Simulation summary

According to r2SCAN, Au2Ga (space group P2_1/m) has a conventional cell volume of 110.1 Å³ and a number of atoms in the cell of 6.
According to r2SCAN, PdCu2Zn5 (space group I4/mmm) has a conventional cell volume (Z = 2) of 211.8 Å³.
At the BEEF-vdW level, CrAl (space group Pm-3m) (remark: not the ground state) shows a conventional cell volume (2 atoms) of 27.92 Å³.
At the r²SCAN+U level, MgNi8Co3(PO4)8 (space group P1) shows a conventional cell volume of 564.2 Å³ and a number of atoms in the cell of 52.
According to HSE06+D3, As2Se2S (space group Cc) has a conventional cell volume (Z = 4) of 485.8 Å³.
According to r2SCAN, HfSn3O8 (space group Cmmm) has a conventional cell volume of 260.5 Å³ and a number of atoms in the cell of 24.
According to revPBE+D3, triclinic silver dimolybdate has a conventional cell volume of 297.7 Å³ and a number of formula units Z of 2.
At the r²SCAN+rVV10 level, LuMgRh2 (space group Fm-3m) shows a conventional cell volume of 263.7 Å³ and a number of formula units Z of 4.
At the PBEsol level, calcium chromate(V) (space group C2/c) shows a conventional cell volume (52 atoms) of 638.6 Å³.
At the r2SCAN level, Au2CdZn (space group P4/mmm) shows a conventional cell volume of 68.71 Å³ and a number of formula units Z of 1.
According to r2SCAN, Nb2VRu (space group P4/mmm) has a conventional cell volume (Z = 1) of 62.48 Å³.
According to r2SCAN, Nb4O5 (space group P4_2/nmc) has a conventional cell volume of 213.5 Å³, a number of formula units Z of 2 and a volume per atom of 11.86 Å³.
According to PBEsol, K4InBrCl4 (space group Cm) has a conventional cell volume (20 atoms) of 624.2 Å³.
At the PET-OMAD-S (machine-learned potential) level, GaN (space group R-3m) shows a conventional cell volume (hexagonal axes) of 142.6 Å³ and a number of atoms in the cell of 12.
According to HSE06, RaZnPF (space group P4/nmm) has a conventional cell volume of 173.9 Å³ and a number of formula units Z of 2.
According to r²SCAN+rVV10, vacancy-ordered double perovskite cesium hexabromoplatinate has a conventional cell volume of 1187 Å³ and a number of formula units Z of 4.
According to PBEsol, Ca2NiSi3 (space group Fddd) has a conventional cell volume of 1860 Å³ and a number of formula units Z of 16.
At the r²SCAN+rVV10 level, YPoI (space group Pmmn) shows a conventional cell volume (6 atoms) of 235.5 Å³ and a volume per atom of 39.25 Å³.
According to rev-vdW-DF2, Nb4CrMoB4 (space group P4/m) has a conventional cell volume of 117.7 Å³ and a number of formula units Z of 1.
At the r2SCAN level, Sc6Co2Pt (space group Immm) shows a conventional cell volume of 680.4 Å³ and a number of formula units Z of 4.
According to LDA, CrPCl (space group P3m1) has a conventional cell volume (3 atoms) of 52.42 Å³ and a volume per atom of 17.47 Å³.
At the MACE-MPA-0 (machine-learned potential) level, V2WSi6 (space group C222) shows a conventional cell volume (Z = 2) of 232.2 Å³.
At the rigid-ion Morse (force field) level, Zr3TiO8 (space group Pmm2) shows a conventional cell volume of 135.9 Å³, a number of formula units Z of 1 and a volume per atom of 11.32 Å³.
According to PBEsol, Mn2RuAl3 (space group P4/mmm) has a conventional cell volume of 76.73 Å³ and a number of atoms in the cell of 6.